Simulation summary

* Mg24Y5 in I-43m: PBEsol unit cell volume 1398 Å³, number of atoms in the cell 58, volume per atom 24.11 Å³
* Co3Rh in P-6m2: PBEsol unit-cell volume 46.05 Å³, number of formula units Z 1
* AlGaNAs in Pmn21: r2SCAN+D4 unit-cell volume (Z = 2) 123.4 Å³
* Pt2HfB2 in I4/mmm: BEEF-vdW volume of the conventional unit cell 127.4 Å³, number of formula units Z 2, volume per atom 12.74 Å³
* TaBa3O6 in C2/m: MACE-MPA-0 (machine-learned potential) conventional cell volume 362.0 Å³, number of atoms in the cell 20
* Ga3ZnBa in I-4m2: PBEsol unit-cell volume 213.4 Å³, number of atoms in the cell 10
* TiScLa2O6 in P21/c: HSE06 cell volume (Z = 2) 257.2 Å³
* Zn4Se3S in P-43m: PET-OMat-S+D3(BJ) (machine-learned potential) cell volume 174.7 Å³, number of formula units Z 1
* LiKRbAs in P21/m: MACE-MPA-0 (machine-learned potential) cell volume 261.7 Å³, number of atoms in the cell 8
* MnRuO7S in C2221: r2SCAN+U+rVV10 conventional cell volume 988.0 Å³, number of atoms in the cell 80
* SnVO4 in P-1: r2SCAN+U volume of the conventional unit cell 129.8 Å³, number of formula units Z 2, volume per atom 10.82 Å³
* Ge2N2S in I4/mmm: r2SCAN unit cell volume (10 atoms) 156.2 Å³, volume per atom 15.62 Å³
* Sn3Ga3Au2CuZr3 in P-1: r2SCAN volume of the conventional unit cell 225.7 Å³, number of formula units Z 1
* Zn2MoO4(SeO3) in P21: PBE volume of the unit cell 330.7 Å³, number of formula units Z 2, volume per atom 15.03 Å³
* RbCsBr2 in P4/mmm: SCAN+rVV10 cell volume 145.6 Å³, number of formula units Z 1
* B1 LiH: AM05 unit-cell volume (8 atoms) 64.24 Å³
* EuNiP in P-6m2: r2SCAN unit cell volume (3 atoms) 55.50 Å³
* Na2KPO4 in P-421c: r2SCAN unit-cell volume 885.8 Å³, number of atoms in the cell 64
* AlGaIn2O6 in P-6m2: SevenNet-0 (machine-learned potential) cell volume (10 atoms) 116.2 Å³
* CuNa4CsO2Se in P4/mmm: MACE-MPA-0 (machine-learned potential) unit cell volume 215.5 Å³, number of atoms in the cell 9
* Mo9Ti2Zr5Si2 in P3m1: PBE volume of the unit cell (18 atoms) 317.2 Å³
* Y2Pt3CuGa4 in P-4m2: r2SCAN unit cell volume 180.9 Å³, number of formula units Z 1, volume per atom 18.09 Å³
* Ag2CaSnO4 in P2/m: PBEsol unit cell volume 108.3 Å³, number of formula units Z 1, volume per atom 13.54 Å³
* cubic CdSe in F-43m: MACE-MPA-0 (machine-learned potential) volume of the conventional unit cell 242.4 Å³, number of atoms in the cell 8
* AuTeI in P21/c: optB86b-vdW unit cell volume 391.1 Å³, number of formula units Z 4
* TaMnBaO5 in P-1: r2SCAN+U cell volume 219.0 Å³, number of atoms in the cell 16, volume per atom 13.69 Å³
* K3OBr in P4/mbm: r2SCAN unit cell volume (Z = 2) 280.2 Å³
* FeCu3Lu2O6 in C2/m: r2SCAN+U volume of the conventional unit cell 322.8 Å³, number of atoms in the cell 24
* Ti4InC2Bi in P-6m2: r2SCAN conventional cell volume 123.8 Å³, number of atoms in the cell 8, volume per atom 15.47 Å³
* Zn4MgSe5 in I-4m2: r2SCAN+D4 unit cell volume (20 atoms) 463.2 Å³
* NaSr2InBr6 in R3: PBEsol cell volume V (hexagonal axes) 1063 Å³, number of formula units Z 3
* AlMgTe2I in P3m1: r2SCAN+rVV10 unit cell volume (Z = 1) 159.2 Å³, volume per atom 31.85 Å³